Computed values

crystal	space group	method	result
NbV2Mo	P4/mmm	DFT-r2SCAN	cell volume V 59.90 Å³; number of atoms in the cell 4
Nb2CrAg	P4/mmm	DFT-r2SCAN	cell volume V 65.65 Å³; number of atoms in the cell 4; volume per atom 16.41 Å³
C15 ZrFe2	Fd-3m	rVV10	cell volume V (24 atoms) 351.4 Å³
HfN4ScTi2	R-3m	DFT-r2SCAN	cell volume V (hexagonal axes, 24 atoms) 251.0 Å³; volume per atom 10.46 Å³
CaCu2Si	P21/c	DFT-r2SCAN	cell volume V 265.1 Å³; number of atoms in the cell 16
InMgRhZr	F-43m	DFT-HSE06	cell volume V (16 atoms) 284.8 Å³
mercury selenide	P42/mnm	r²SCAN+D4	cell volume V (Z = 4) 246.0 Å³
Al2CaLi2MgN4	P-1	DFT-r2SCAN	cell volume V (Z = 2) 223.0 Å³; volume per atom 11.15 Å³
GaHSiSr	P3m1	SOGGA	cell volume V 71.16 Å³; number of formula units Z 1
Cu2HfS4Zn	I-42m	DFT-r2SCAN	cell volume V (16 atoms) 315.5 Å³; volume per atom 19.72 Å³
Nb3Sc4Se	Cmmm	MACE-MPA-0 (machine-learned potential)	cell volume V (Z = 2) 336.8 Å³
CuAl2	I4/mmm	DFT (LDA)	cell volume V 83.21 Å³; number of formula units Z 2; volume per atom 13.87 Å³
B3LuO6	P21	DFT-r2SCAN	cell volume V (20 atoms) 165.4 Å³
PbSi2N4	Cc	DFT-PBE	cell volume V (28 atoms) 339.2 Å³; volume per atom 12.11 Å³
CoFeLaSi2	I-4m2	DFT-r2SCAN	cell volume V 164.0 Å³; number of atoms in the cell 10
CeNi4Zn	P-6m2	r²SCAN+rVV10	cell volume V (Z = 1) 82.80 Å³
orthorhombic tridymite (silica)	C2221	DFT-PBEsol	cell volume V (24 atoms) 366.5 Å³
BaOsF6	R-3	DFT-PBEsol	cell volume V (hexagonal axes) 344.1 Å³; number of formula units Z 3
B4Co3Ru3Y2	P2/m	DFT-r2SCAN	cell volume V (Z = 1) 144.1 Å³
BaBrTe	Immm	DFT-PBEsol	cell volume V (12 atoms) 455.5 Å³
wurtzite-derived BeCN2	-	HSEsol	cell volume V (16 atoms) 95.84 Å³
Ba3O9Pb2Zr	P-3m1	MACE-MPA-0 (machine-learned potential)	cell volume V 241.3 Å³; number of atoms in the cell 15
Na2O6OsV	R-3	CHGNet 0.3.0 (machine-learned potential)	cell volume V (hexagonal axes, Z = 3) 329.8 Å³; volume per atom 10.99 Å³
MoV4	R-3m	DFT-HSE06	cell volume V (hexagonal axes) 201.8 Å³; number of formula units Z 3; volume per atom 13.45 Å³